Au2BeGaPb (space group P4/nmm, #129)
functional: r2SCAN
unit cell volume (Z = 2): 188.5 Å³
volume per atom: 18.85 Å³

LaSc2Br3At6 (space group Cm, #8)
functional: BEEF-vdW
unit cell volume (Z = 2): 1047 Å³

Sr3PbS4 (space group P4/mmm)
functional: r2SCAN
unit cell volume: 219.0 Å³
number of atoms in the cell: 8

anti-bixbyite Be3P2
functional: PBEsol
unit cell volume (80 atoms): 1040 Å³
volume per atom: 13.00 Å³

PbSnS2 (space group R3m, #160)
functional: HSE06
unit cell volume (hexagonal axes, Z = 3): 324.2 Å³

AlB3O6 (space group P63/mmc, #194)
functional: PBE
unit cell volume: 234.8 Å³
number of atoms in the cell: 20

Pt10LiPdAg4 (space group Cmmm)
functional: PET-OMat-S (machine-learned potential)
unit cell volume (32 atoms): 505.8 Å³

Fe2Ni9Si (space group P4/mmm)
functional: r2SCAN
unit cell volume: 128.6 Å³
number of formula units Z: 1
volume per atom: 10.72 Å³

CdCN2 (space group R-3m, #166)
functional: r2SCAN
unit cell volume (hexagonal axes): 158.3 Å³
number of atoms in the cell: 12

Cd4SSe2Te (space group P4mm)
functional: rev-vdW-DF2
unit cell volume: 192.2 Å³
number of formula units Z: 1
volume per atom: 24.02 Å³

Zn2MoO4(TeO3) (space group P21, #4)
functional: PBEsol
unit cell volume (Z = 2): 310.9 Å³

Cr3PbP (space group P-421m, #113)
functional: PET-OMat-S (machine-learned potential)
unit cell volume (Z = 2): 161.1 Å³